Computed values

We ran DFT-r2SCAN on interstitial H in CaF2 (Fm-3m) and found that its metastable (+/0) CTL above the VBM is 5.06 eV and its metastable (0/-) CTL above the VBM is 4.66 eV.
When Ti3Cr2Si3 (C2/m) is calculated with DFT-r2SCAN, the net spin moment is 0.00 μB per atom.
When the AlN(10−10)/Cd(0001) interface is calculated with r²SCAN+rVV10 with HSE06 band edges, the electron injection barrier is 2.75 eV.
We ran DFT-r2SCAN on Sc2AlF9 (P-3m1) and found that its modulus of rigidity (G) is 51.5 GPa, its modulus of elasticity in tension is 133 GPa, its Poisson's ratio is 0.30, its density is 2.72 g/cc, its bulk modulus under hydrostatic loading is 109 GPa and its Ranganathan–Ostoja-Starzewski anisotropy index is 3.7.
We ran r²SCAN + SOC on free carriers (electrons) in KBN2H6 (P21) and found that its (PF/τ)_max (300 K) is 11 ×10¹⁰ W/(m K² s), its (PF/τ)_max (600 K) is 26 ×10¹⁰ W/(m K² s) and its (PF/τ)_max (900 K) is 39 ×10¹⁰ W/(m K² s).
When the (100) BaGaAlTe4 surface (P4/nbm) (t_film = 8.4 Å) is calculated with HSE12, the computed band gap is 2.75 eV.
When Ruddlesden–Popper Li2SrTa2O7 (Cmcm) is calculated with DFT-r2SCAN, the ⟨V_Bader⟩(Li) is 3.1 Å^3, the ⟨V_Bader⟩(Sr) is 15.3 Å^3, the ⟨V_Bader⟩(Ta) is 9.0 Å^3 and the ⟨V_Bader⟩(O) is 14.5 Å^3.
We ran r²SCAN+rVV10 on TaHTeSe (R3m) and found that its splitting of the top two valence bands is 0.15 eV.
When Rb2CdZn3F12 (R-3m) is calculated with DFT-r2SCAN, the minimum zinc–fluorine bond distance d_min is 1.93 Å, the minimum cadmium–fluorine bond distance d_min is 2.21 Å and the minimum rubidium–fluorine bond distance d_min is 2.99 Å.
When Y4RhAu3 (P4/mmm) is calculated with DFT-r2SCAN, the incompressibility is 100 GPa.
We ran DFT-r2SCAN on LaAu3Al4 (P4/mmm) and found that its width of the energy range where the principal components of Re ε differ in sign is 0.00 eV and its ⟨ε2^inter⟩ (800–2500 nm) is 28.
We ran DFT-r2SCAN on La2Pt4GaP3 (P-4m2) and found that its imaginary part of the dielectric constant due to interband transitions at 3 eV is 13 and its imaginary part of the dielectric constant due to interband transitions at 5 eV is 8.4.
We ran DFT-r2SCAN on ordered NaCdGe0.5Sn0.5 (P-6m2) and found that its electronic DOS in a window of about ±0.2 eV centered on the Fermi energy is 0.310 states/eV per atom.
We ran r²SCAN+U on the (101) MgNi2O3 surface (Immm) (NiO termination above MgO) and found that its surface relaxation Δz of the outer Ni atoms (relative to the slab center, outward positive) is -0.08 Å and its surface relaxation Δz of the outer O atoms (relative to the slab center, outward positive) is -0.03 Å.
We ran HSE06+BSE on Be2Cl3I (Cm) and found that its ground-state direct-exciton binding energy is 1.879 eV, its spectral position of the lowest-energy bright exciton is 5.410 eV and its 589 nm refractive index with excitonic contributions included is 1.817.
We ran r²SCAN + SOC on free carriers (electrons) in Hf2ZrPt4Sb4 (I-42m) (remark: The undoped crystal's own electrons and holes change the coefficient by 10 μV/K or more up to 10¹⁸ per cm³ at 900 K, and the second set's often at heavier doping and lower temperature too. Those values hang on the gap, and on giving electrons and holes the same relaxation time. HSE06 gives these bands a gap of 1.33 eV) and found that its thermoelectric power (TEP) at 900 K with doping of 1e+18 per cubic centimetre is -687 μV/K, its thermoelectric power (TEP) at 900 K with doping of 1e+19 per cubic centimetre is -539 μV/K, its thermoelectric power (TEP) at 900 K with doping of 1e+20 per cubic centimetre is -346 μV/K and its thermoelectric power (TEP) at 900 K with doping of 1e+21 per cubic centimetre is -169 μV/K.
When an Al substitutional on Si adjacent to an O substitutional on N (Al_Si–O_N) in β-Si3N4 is calculated with DFT-r2SCAN, the lowest energy found relative to the nearest-neighbour configuration for defects 3.38 Å apart in charge state 0 is 0.82 eV and the lowest energy found relative to the nearest-neighbour configuration for defects 3.91 Å apart in charge state 0 is 0.81 eV.
We ran DFT-PBEsol on Ni7Al (I4/mmm) ((100) in-plane biaxial strain of +0.75%) and found that its atomic volume is 10.7 Å^3/atom.
When Zr8Co3Pd (C222) is calculated with DFT-r2SCAN, the density is 7.39 g/cc.
When non-crystalline As0.05Sb0.31Te0.64 is calculated with r²SCAN with HSE06's shift (remark: a learned potential made the glass; this method failed a lab check: Tauc gap, between like materials), the computed Tauc gap is 0.545 eV.
When Na6Mg7Pt16 (Fm-3m) is calculated with DFT-r2SCAN, the density is 11.00 g/cc, the formation energy ΔEcp relative to the most competing phases is 222 meV atom⁻¹, the cohesive energy is 4.20 eV/atom and the DOS at EF is 0.39 per eV per atom.
When TaPd5Au2 (I4/mmm) is calculated with DFT-r2SCAN, the NN Pd–Pd separation is 2.73 Å, the minimum tantalum–palladium bond distance d_min is 2.73 Å and the NN Au–Au separation is 2.83 Å.
We ran DFT-HSE06 on Sc6TaSbO2 (Fm-3m) (in the Sc6TaNbO2 lattice) and found that its computed band gap is 0.00 eV.
We ran DFT (LDA) on a Ge substitutional on O (Ge_O) in rock-salt CaO (Fm-3m) (12.5% Ge substitution) and found that its cell spin magnetic moment is 1.952 μ_B and its max. atomic spin moment ms is 0.592 μ_B.